Calculated properties

crystal  symmetry  system  experiment  theory  result
Al1 Ga1 Se4 Zn1  #82  temperature: 300 K  -  r²SCAN  phononic part of the thermal conductivity 8.6 W/m·K; lattice thermal conductivity without isotope scattering 8.9 W/m·K; κ$_L$ at 100 nm grain size 4.1 W/m·K; lattice thermal diffusivity α$_L$ 5.4 mm²/s; isochoric heat capacity Cv 1.59 MJ/(m³ K); heat-capacity-weighted anharmonic linewidth-to-frequency ratio in percent 0.71
In4 O12 Sn3  #1  temperature: 600 K  -  r²SCAN  lattice thermal conductivity (κ$_l$) along [100] 2.0 W/m·K; κ$_{lat}$ (b axis) 2.0 W/m·K; lattice thermal conductivity κ$_l$ in the c direction 2.0 W/m·K
Mn2 S4 Sr1  #43  temperature: 600 K  -  r²SCAN  lattice thermal conductivity (κ$_l$) along [100] 1.6 W/m·K; κ$_{lat}$ (b axis) 1.1 W/m·K; lattice thermal conductivity κ$_l$ in the c direction 1.2 W/m·K
breyite (monocalcium silicate)  -  temperature: 300 K  thermal conductivity = 4.03 W/(m K) (wollastonite, polycrystal, 298 K, average over crystal orientations), thermal conductivity = 2.5 W/(m K) (wollastonite)  r²SCAN  lattice thermal conductivity (κ$_l$) along [100] 2.8 W/m·K; κ$_{lat}$ (b axis) 2.8 W/m·K; lattice thermal conductivity κ$_l$ in the c direction 2.8 W/m·K
Ba2 Cu1 O6 Te1  #139  temperature: 300 K  -  r²SCAN  phononic part of the thermal conductivity 3.8 W/m·K; lattice thermal conductivity without isotope scattering 3.8 W/m·K; κ$_L$ at 100 nm grain size 3.1 W/m·K; lattice thermal diffusivity α$_L$ 1.5 mm²/s; isochoric heat capacity Cv 2.51 MJ/(m³ K); heat-capacity-weighted anharmonic linewidth-to-frequency ratio in percent 3.0
Ca5P8  C2/m  at 300 K  -  r²SCAN  lattice thermal conductivity (κ$_l$) along [100] 4.6 W/m·K; κ$_{lat}$ (b axis) 4.6 W/m·K; lattice thermal conductivity κ$_l$ in the c direction 5.6 W/m·K
magnesium hexafluorogermanate (MgGeF$_6$)  #148  temperature: 300 K  -  r²SCAN  phononic part of the thermal conductivity 8.0 W/m·K; lattice thermal conductivity without isotope scattering 8.0 W/m·K; κ$_L$ at 100 nm grain size 6.0 W/m·K; lattice thermal diffusivity α$_L$ 2.9 mm²/s; isochoric heat capacity Cv 2.74 MJ/(m³ K); heat-capacity-weighted anharmonic linewidth-to-frequency ratio in percent 2.1
ZnInAlO4  Cmcm  at 600 K  -  r²SCAN  phononic part of the thermal conductivity 7.8 W/m·K; lattice thermal conductivity without isotope scattering 7.9 W/m·K; κ$_L$ at 100 nm grain size 5.2 W/m·K; lattice thermal diffusivity α$_L$ 2.4 mm²/s; isochoric heat capacity Cv 3.30 MJ/(m³ K); heat-capacity-weighted anharmonic linewidth-to-frequency ratio in percent 3.4
Cr4 In1 Ni1 Se8  #216  temperature: 600 K  -  r²SCAN  phononic part of the thermal conductivity 3.9 W/m·K; lattice thermal conductivity without isotope scattering 4.0 W/m·K; κ$_L$ at 100 nm grain size 2.5 W/m·K; lattice thermal diffusivity α$_L$ 2.1 mm²/s; isochoric heat capacity Cv 1.92 MJ/(m³ K); heat-capacity-weighted anharmonic linewidth-to-frequency ratio in percent 2.0
lithium orthotitanate (Li$_4$TiO$_4$)  #63  temperature: 300 K  -  r²SCAN  phononic part of the thermal conductivity 10 W/m·K; lattice thermal conductivity without isotope scattering 10 W/m·K; κ$_L$ at 100 nm grain size 7.0 W/m·K; lattice thermal diffusivity α$_L$ 3.4 mm²/s; isochoric heat capacity Cv 2.98 MJ/(m³ K); heat-capacity-weighted anharmonic linewidth-to-frequency ratio in percent 2.1
Al1 Cu1 Se1 Te1  #9  temperature: 300 K  -  r²SCAN  phononic part of the thermal conductivity 6.6 W/m·K; lattice thermal conductivity without isotope scattering 6.7 W/m·K; κ$_L$ at 100 nm grain size 2.9 W/m·K; lattice thermal diffusivity α$_L$ 4.2 mm²/s; isochoric heat capacity Cv 1.58 MJ/(m³ K); heat-capacity-weighted anharmonic linewidth-to-frequency ratio in percent 1.6
brannerite-type magnesium metavanadate  -  temperature: 300 K  -  r2SCAN+rVV10  phononic part of the thermal conductivity 7.9 W/m·K; lattice thermal conductivity without isotope scattering 7.9 W/m·K; κ$_L$ at 100 nm grain size 6.4 W/m·K; lattice thermal diffusivity α$_L$ 3.3 mm²/s; isochoric heat capacity Cv 2.39 MJ/(m³ K); heat-capacity-weighted anharmonic linewidth-to-frequency ratio in percent 1.9